MnZr2Au2F14 (space group C2/m, monoclinic) by PBE+U (remark: another spin order may be lower) => total magnetic moment per formula unit 5.00 μB
Zn3SeS2 (space group Cc, monoclinic) by HSE06 => total magnetic moment per formula unit 0.00 μB
MoCu3O3 (space group Pmma, orthorhombic) by r2SCAN => total magnetic moment per formula unit 0.00 μB
MgV2O4 (space group Cmcm) by PBEsol (remark: not the ground state) => total magnetic moment per formula unit 3.17 μB